Calculated properties

Calculations on cubic CsW2(NO2)F14 (Pa-3) with r2SCAN+rVV10 yield a cell volume of 1200 Å³, a number of atoms in the cell of 80 and a volume per atom of 15.00 Å³.
With TM, we obtain for tetragonal K2CuBrCl6 (I4/mmm) a cell volume of 549.2 Å³ and a number of formula units Z of 2.
Calculations on HfNiSi (I4/mmm) with MACE-MPA-0 (machine-learned potential) yield a cell volume (12 atoms) of 179.5 Å³.
With HSE06, we obtain for rhombohedral Sr3VPO8 (R3m) a cell volume (hexagonal axes, Z = 3) of 527.0 Å³.
Calculations on NbWMoNi (F-43m) with r²SCAN yield a cell volume (16 atoms) of 241.2 Å³.
With r2SCAN+U, we obtain for MgMnHfO4 (P4122) a cell volume of 339.4 Å³ and a number of atoms in the cell of 28.
With r²SCAN, we obtain for orthorhombic Ho3Pd2Ga9 (Immm) a cell volume (28 atoms) of 497.3 Å³.
Calculations on monoclinic Nb9Ni11Sn11 (C2) with r²SCAN yield a cell volume (Z = 2) of 1149 Å³.
Calculations on tetragonal FePb2 (P42/mnm) with PET-OMat-S (machine-learned potential) yield a cell volume of 145.6 Å³ and a number of atoms in the cell of 6.
Calculations on hexagonal Sr3Pt (P6322) with r2SCAN+rVV10 yield a cell volume of 333.4 Å³ and a number of atoms in the cell of 8.
With PBE+D3, we obtain for BaLa2In2S7 (Pbam) a cell volume of 576.5 Å³ and a number of atoms in the cell of 24.
Calculations on tetragonal GaPO4 (I-4) with r²SCAN yield a cell volume of 179.4 Å³ and a number of atoms in the cell of 12.